Q: What does r2SCAN give for GdTi3(BO3)4 (R32)?
A: The net magnetic moment is 4.0 μB/formula unit.

Task: estimate the GAM result for Fe2NiPd (P4/nmm) (remark: another spin order may be lower).
Answer: net magnetic moment 6.8 μB/formula unit

Q: What does r2SCAN give for Hf2CPo (P63/mmc)?
A: The net magnetic moment is 0.00 μB/formula unit.

Task: estimate the r2SCAN result for Ti4CoSb2 (I4/mcm) (remark: the magnetic order is undecided).
Answer: net magnetic moment 0.00 μB/formula unit

Q: What does r2SCAN give for Ba2YbRuO6 (Fm-3m) (remark: 4f moments left out; other calculations of this phase find no net moment)?
A: The net magnetic moment is 3.0 μB/formula unit.

Task: estimate the optB86b-vdW result for palladium diselenide (PdSe2) (C2/c).
Answer: net magnetic moment 0.00 μB/formula unit

Q: What does r2SCAN give for ZnWN2 (P63mc)?
A: The net magnetic moment is 0.00 μB/formula unit.

Q: What does r2SCAN give for CaPd5C3 (P-3) (remark: the magnetic order is undecided)?
A: The net magnetic moment is 0.37 μB/formula unit.

Q: What does r2SCAN+rVV10 give for ScSbS3 (P21/m)?
A: The net magnetic moment is 0.00 μB/formula unit.

Task: estimate the r2SCAN result for LiEr3Ir2 (P-3m1) (remark: 4f moments left out).
Answer: net magnetic moment 0.00 μB/formula unit

Q: What does PBEsol give for C15 HfW2 (Fd-3m)?
A: The net magnetic moment is 0.00 μB/formula unit.

Task: estimate the PBE+U result for SrLa2Ni2O7 (I4/mmm) (remark: another spin order may be lower).
Answer: net magnetic moment 2.00 μB/formula unit